Calculated properties

crystal, symmetry, theory, result
LaGdHf2O7, Imma, r2SCAN meta-GGA, Gd spin moment magnitude (with SOC) 6.82 Bohr magnetons
TiNi3Pt4, "I4/mmm, tetragonal", r2SCAN meta-GGA, Pt spin moment magnitude (with SOC) 0.18 Bohr magnetons; net spin moment with SOC 2.74 μB per formula unit